DFT-r2SCAN run on Cd4Mg2S3SeTe2 (space group P1) finished: volume of the unit cell = 338.4 Å³, number of atoms in the cell = 12
MS-PBEl run on VMoIrAu (space group Pmmm) finished: volume of the conventional unit cell (4 atoms) = 58.47 Å³